intermetallic Ta$_2$Ru (P4/mmm); HSE06; lowest optical phonon at the zone centre (negative if imaginary) 81.76 cm⁻¹
TiO$_2$(112) [I4$_1$/amd] contacted by orthorhombic CuTe(001); r²SCAN+rVV10 with HSE06 band edges (remark: this method failed a lab check: a barrier's change between two metals on one substrate); electron barrier 0.32 eV; hole barrier 3.27 eV
ordered Ta$_{2.5}$Nb$_{0.5}$Ir (P$\bar{4}$m2); r2SCAN; mean Bader charge (Ta) 0.77 e; mean Bader charge (Nb) 0.80 e; mean Bader charge (Ir) -2.33 e
VSn$_2$TaTe$_7$Se (Pm); rev-vdW-DF2; volume 28.5 Å³/atom
TlSbF$_6$ (R$\bar{3}$m); r2SCAN (remark: without LO-TO splitting); highest zone-center phonon 630 cm-1
barium scandium bismuth nitride (Ba$_2$ScBiN$_6$) (P4/mmm), (1+1) SL; MN15-L; density of states within about 0.4 eV of the Fermi level 0.978 states/eV per atom
molybdenum silicide (Mo$_9$Si) (P$\bar{1}$); r2SCAN; density 9.69 g/cm³; energy above competing phases 68 meV/atom; cohesive energy 5.60 eV/atom; states at Fermi level 0.50 per eV per atom
TlSmGeBr$_6$ (P312); HSE06 (remark: 4f levels left out); calculated band gap 3.88 eV